DFT results

compound	symmetry	case	theory	calculated electronic band gap [eV]
tetragonal rubidium tin lead bromide Rb₄SnPb₃Br₁₂	I4/m, tetragonal	on the lattice of Cs4SnPb3Br12	PBEsol	1.44